DFT (r2SCAN) predicts that Li8GeO6 (space group P63cm) has an elastic modulus c11 of 153 GPa, an elastic modulus c12 of 46.7 GPa, an elastic modulus c13 of 46.3 GPa, an elastic modulus c33 of 147 GPa and an elastic modulus c44 of 63.6 GPa.

DFT (r2SCAN) predicts that GaNbTi2 (space group P4/mmm) has a modulus of the niobium nuclear quadrupole coupling e²Qq/h of 33.1 MHz, a highest-frequency Nb NQR line of 5.51 MHz, an electric field gradient V_zz at Ga of 1.07 ×10²¹ V/m², a Ga quadrupolar asymmetry parameter η_Q of 0.00, a modulus of the gallium nuclear quadrupole coupling e²Qq/h of 4.41 MHz and a highest-frequency Ga NQR line of 2.21 MHz.

DFT (r2SCAN) predicts that BiZnO3 (space group R3) has a hull distance of 116 meV atom⁻¹, an atomisation energy per atom of 3.65 eV atom⁻¹, a D_calc of 8.44 g cm⁻³ and a formation energy E_f calculated with spin–orbit coupling (SOC) of -1.104 eV atom⁻¹.

the study of doping limits (r²SCAN+rVV10, against HSE06's band edges) gives Zn4HgTe5 (space group R3m) an E_F − E_V at the p-type doping limit of -0.56 eV and an E_C − E_F at the n-type doping limit of 0.67 eV.

DFT (r2SCAN) gives zinc blende GaN an average linear thermal expansion coefficient at 1000 K of 5.9 ppm/°C and an average linear thermal expansion coefficient at 1300 K of 6.1 ppm/°C.

DFT (r2SCAN) gives HfNiPd6 (space group P4/mmm) a max. atomic-sphere spin moment m_s of 1.28 μB.

Boltzmann equation in PET-MAD, on a structure that the potential relaxed and DFT didn't predicts that Cu7K5O6 (space group Immm) (temperature: 300) has an isotropic average of the lattice thermal conductivity κ_l at 300 K from MLP-based BTE calculations of 0.73 W m-1 K-1, a BTE-calculated κ_latt in the direction of easiest heat flow at 300 K (ML interatomic potential) of 0.92 W m-1 K-1, a lattice contribution to the thermal conductivity at 300 K, minimized over direction (Boltzmann equation, ML interatomic potential) of 0.63 W m-1 K-1, a max-to-min anisotropy ratio of the phonon thermal conductivity at 300 K from BTE calculations with a machine-learned force field of 1.45, a κ_L,avg (300 K, isotopically pure, BTE, MLIP) of 0.73 W m-1 K-1 and an average fractional linewidth Γ/ω at T = 300 K from the phonon BTE with an ML potential of 4.07 %.

DFT (r2SCAN) gives NiIr3 (space group Imm2) a mean Ni Bader volume of 9.7 Å^3 and a mean Ir Bader volume of 14.8 Å^3.